{"compound": "LaB2C4", "space_group": "Cc", "method": "PBEsol, quasi-harmonic to first order, at constant pressure, with the electrons' part, if any", "PBEsol specific heat at constant pressure at 300 K [J/(mol K)]": 85.4}